DFT results

tetragonal uranium iridium germanide (UIr2Ge2) [P4/nmm] | DFT (r2SCAN) | net moment 0.00 μB/formula unit
lithium niobate-type magnesium metagermanate | DFT (r2SCAN) | net moment 0.00 μB/formula unit
antiperovskite InLu3N [Pm-3m] | DFT (PBE) | net moment 0.00 μB/formula unit
trigonal Mn3Ba2Rb2TeO12 [P-3m1] | r2SCAN+U | net moment 0.00 μB/formula unit
orthorhombic Co-Fe compound Co3Fe [Pmmn] | DFT (r2SCAN) (remark: another spin order may be lower) | net moment 7.86 μB/formula unit
orthorhombic calcium indium oxide (Ca2In2O5) [Pnma] | DFT (r2SCAN) | net moment 0.00 μB/formula unit
Cu2TeS3 [P31m] | r2SCAN+rVV10 | net moment 0.00 μB/formula unit
orthorhombic HgLuSI [Pmmn] | r2SCAN+D4 | net moment 0.00 μB/formula unit
hexagonal Th5Si3N [P63/mcm] | DFT (r2SCAN) | net moment 0.00 μB/formula unit
monoclinic Tm-Sc-Ru compound Tm3Sc2Ru2 [C2/c] | DFT (r2SCAN) (remark: 4f moments left out) | net moment 0.00 μB/formula unit
tetragonal potassium thallium indium telluride (K2TlInTe4) [I-42m] | r2SCAN+rVV10 | net moment 0.00 μB/formula unit
orthorhombic V-Al compound VAl [Cmmm] | DFT (r2SCAN) | net moment 0.00 μB/formula unit
cubic vanadium chromium manganese germanide (VCrMnGe) [F-43m] | r2SCAN-L (remark: doubtful) | net moment 1.99 μB/formula unit
Rb2Fe3IrAs4 [C222] | DFT (r2SCAN) (remark: doubtful; another spin order may be lower) | net moment 2.93 μB/formula unit
NdOCl [Cmme] | DFT (r2SCAN) | net moment 0.00 μB/formula unit
tetragonal PbBaBr2F2 [P4mm] | DFT (r2SCAN) | net moment 0.00 μB/formula unit
orthorhombic silver sesquioxide [Fdd2] | DFT (r2SCAN) | net moment 0.00 μB/formula unit
trigonal scandium telluride (ScTe2) [P-3m1] | r2SCAN+D4 | net moment 0.00 μB/formula unit
Ce2CuO4 [I4/mmm] | DFT (r2SCAN) (remark: another spin order may be lower) | net moment 1.37 μB/formula unit
hexagonal gallium(III) arsenate [P6222] | DFT (r2SCAN) | net moment 0.00 μB/formula unit
tetragonal Ta-Nb-Cr-Fe compound TaNbCrFe [P4mm] | DFT (PBEsol) | net moment 0.25 μB/formula unit
CaMn2Se4 [Fd-3m] | DFT (PBE) (remark: another spin order may be lower) | net moment 8.00 μB/formula unit
tetragonal Fe2GeO5 [I41/amd] | DFT (r2SCAN) | net moment 0.00 μB/formula unit
tetragonal magnesium iridium zinc boride (Mg2Ir5ZnB2) [P4/mbm] | DFT (PBE) | net moment 0.00 μB/formula unit
rhombohedral Co-Pt-Ni compound CoPt2Ni [R3m] | rSCAN (remark: another spin order may be lower) | net moment 3.25 μB/formula unit
cubic Mn-Rh-Ga compound MnRh2Ga [Fm-3m] | LDA+SOC (remark: other calculations of this phase find no net moment) | net moment 4.07 μB/formula unit
hexagonal Y-Ni-Al compound Y8NiAl3 [P63mc] | DFT (r2SCAN) | net moment 0.00 μB/formula unit
monoclinic BiZnCu2PdNa [Cm] | DFT (r2SCAN) | net moment 0.00 μB/formula unit
rhombohedral SiBO3F [R3] | DFT (r2SCAN) | net moment 0.00 μB/formula unit
KNbF6 [Fm-3m] | DFT (r2SCAN) | net moment 0.00 μB/formula unit
BaAg2C3S2 [P-3m1] | r2SCAN+rVV10 | net moment 0.00 μB/formula unit
ZrVF6 [Imma] | r2SCAN+U (remark: the magnetic order is undecided) | net moment 0.00 μB/formula unit